Simulation summary

Q: What does r2SCAN+rVV10 give for Fm-3m Pt(111) on I41md NbP(001)?
A: The shortest interfacial contact distance is 2.58 Å.

Task: estimate the r²SCAN result for As6 Ir2 Ni4 Sr3 in Immm.
Answer: interband contribution to ε_2 at 3 eV 7.2 and interband contribution to ε_2 at 5 eV 7.8